Calculated properties

When CuCeBaS4 (#11) is calculated with r²SCAN, the spectral position of the reflectivity minimum is 400 nm and the dip reflectance is 17 %. We ran r²SCAN+U on VZnSiO5 (#2) and found that its G-modulus is 68.3 GPa, its Young's modulus is 175 GPa, its negative ratio of transverse to axial strain is 0.28, its mass density is 4.29 g/cm³, its K is 128 GPa and its universal elastic anisotropy (AU) is 1.3. We ran r²SCAN+rVV10 on CdHgSe2 (#156) and found that its D(EF) with spin-orbit interaction is 0.009 per eV per atom. When ScMg2HfPd4 (R-3m) is calculated with r²SCAN, the density of states at the Fermi energy is 0.60 per eV per atom. We ran r²SCAN and r²SCAN+rVV10 on PrTeCl (#129) and found that its ε_inf is 8.10, its lattice contribution to the static dielectric constant is 8.09, its index of refraction is 2.85, its birefringence is 0.299, its R (below Eg) is 0.230 and its high-frequency polarizability α∞ is 13.9 Å³ per formula unit. We ran r²SCAN+rVV10 on Ag3MgBa2Sb4 (#115) and found that its volume is 27.4 Å³/atom. When a-Ti21.5Nb10.1O68.4 is calculated with r²SCAN+rVV10 (remark: a learned potential made the glass), the ρ is 4.122 g/cm³, the Young's modulus is 104.683 GPa, the mean cation coordination number is 5.638, the bond length (mean) is 1.944 Å and the ΔE_form is -3.126 eV atom⁻¹. When Al2Zn2Fe3Mn (#69) is calculated with GGA-PBEsol, the mixing enthalpy with respect to P4/mmm Fe2ZnAl and P4/mmm Mn2ZnAl is -6.176 meV/atom, the νH is 0.317, the longitudinal sound velocity vl (polycrystalline) is 5.844 km/s, the isotropic aggregate VS is 3.026 km/s and the Debye temperature from elastic wave velocities is 437.3 K.